{"compound": "VPt", "space_group": "P21/m", "method": "r²SCAN", "volume of the conventional unit cell (Z = 2) [Å³]": 56.07}
{"compound": "Cd4La3GdPd8", "space_group": "No. 166", "method": "MACE-MPA-0 (machine-learned potential)", "cell volume V (hexagonal axes) [Å³]": 1069, "number of atoms in the cell": 48}
{"compound": "BiSbTe3", "space_group": "No. 160", "method": "PBE+D3(BJ)", "volume of the conventional unit cell (hexagonal axes, Z = 3) [Å³]": 488.3}
{"compound": "GaScN2", "space_group": "C2/m", "method": "PET-OMAD-S (machine-learned potential)", "volume of the unit cell (16 atoms) [Å³]": 165.8, "volume per atom [Å³]": 10.36}
{"compound": "α-NaAlH4", "method": "PBEsol+D3(BJ)", "unit cell volume (Z = 4) [Å³]": 246.4}
{"compound": "B5N2P2As", "space_group": "No. 119", "method": "r²SCAN+rVV10", "unit cell volume [Å³]": 192.1, "number of formula units Z": 2, "volume per atom [Å³]": 9.607}
{"compound": "PdCuZnAl", "space_group": "P4mm", "method": "r²SCAN", "conventional cell volume [Å³]": 53.59, "number of formula units Z": 1}
{"compound": "Ga2AlPAs2", "space_group": "No. 8", "method": "GFN1-xTB (tight binding)", "conventional cell volume (Z = 2) [Å³]": 272.4}